Simulation summary

r2SCAN run on ScxSr1−xGe (x = 0.733) in Cmcm, disordered solid solution finished: heat of mixing = 127.3 meV atom⁻¹, interaction parameter Ω = 1.302 eV per shared site, mass density = 5.00 g/cm^3, V/V_Vegard − 1 = 0.1 %